{"formula": "orthorhombic YOsB₂", "sg": "Pnma, orthorhombic", "xc": "r2SCAN meta-GGA", "conventional cell volume [Å³]": 199.2, "number of formula units Z": 4}
{"formula": "monoclinic ordered Cd₀.₅Zn₀.₅As₂", "sg": "Pc, monoclinic", "xc": "r2SCAN meta-GGA", "conventional cell volume (12 atoms) [Å³]": 303.7}